r2SCAN predicts that Ba₂RhO₃F (space group P4/nmm) has an average phonon frequency ⟨ω⟩ of 238 cm-1, a θD (from mean phonon frequency) of 457 K, a width of the largest phonon bandgap of 41 cm-1, an E_ZPE of 44.3 meV atom⁻¹ and a constant-volume specific heat capacity at 298 K of 0.343 J g⁻¹ K⁻¹.
HSE06 + spin-orbit coupling predicts that conduction electrons in Ag₆SeSF₂ (space group P1) has a maximum S²σ/τ at 300 K of 4.1 ×10¹⁰ W/(m K² s), a maximum S²σ/τ at 600 K of 13 ×10¹⁰ W/(m K² s) and a maximum S²σ/τ at 900 K of 23 ×10¹⁰ W/(m K² s).
r2SCAN+U+rVV10 predicts that Cs₄CuSb₂Br₁₂ (space group C2/m) has a Vzz(Cu) of -2.29 ×10²¹ V/m², an EFG asymmetry (Cu) of 0.05, a Cu quadrupolar coupling constant CQ (absolute value) of 12.2 MHz, a highest-frequency Cu NQR line of 6.09 MHz, a Vzz(Sb) of -3.31 ×10²¹ V/m² and an EFG asymmetry (Sb) of 0.42.
GW (G0W0 from PBEsol) predicts that InNbF8 (space group Amm2) has a theoretical Eg (direct) of 7.348 eV and a median of the optical transition energies of 14.66 eV.
r2SCAN with HSE06 band edges gives a TaSi₂/Ga₂AsP(001) Schottky junction (remark: this method failed a lab check: a barrier's change between two contacts on one III–V crystal; this method failed a lab check: a barrier's change between two nitrides or other such compounds on Si or Ge) an Ec − EF at the interface of 0.943 eV and an EF − Ev at the interface of 0.865 eV.
PET-OMat-S (machine-learned potential) gives Fe₂GaC (space group P6̄m2) an isotropic shear modulus μ (Hill approximation) of 77.78 GPa, an E_VRH of 201.7 GPa, a ν (Hill average) of 0.297, a vL (polycrystal) of 5.989 km/s, a polycrystalline transverse sound velocity of 3.221 km/s and an elastic-constant Debye temperature TD of 485.7 K.
HSE06 predicts that Ca₄Th₃UN₈ (space group R3̄m) has a theoretical band gap Eg of 0.00 eV.
r2SCAN predicts that Ta₆In₃C₄ (space group R3m) has a ρ of 12.33 g/cm3, an energy above the convex hull of competing phases of 21 meV atom⁻¹, a crystal binding energy relative to isolated atoms of 7.09 eV atom⁻¹ and a DOS at the Fermi level of 0.25 per eV per atom.